DFT results

## MnP-type vanadium monoarsenide, gap: HSE06, wavelength: 365, period: 100, width: 30, height: 150
PBEsol, with independent particles results
365 nm refractive index (RI) of the film: 3.33
extinction coefficient k of the film at 365 nm: 2.16

## CdInSbTe (space group No. 160), gap: G0W0, wavelength: 365, period: 100, width: 30, height: 150
r2SCAN+rVV10 with the gap of G0W0@r2SCAN, with independent particles results
365 nm refractive index (RI) of the film: 3.27
extinction coefficient k of the film at 365 nm: 1.46